Calculated properties

Within HSEsol, Sc2PbS4 (Pnma) is found to have a unit-cell volume (Z = 4) of 586.9 Å³ and a volume per atom of 20.96 Å³.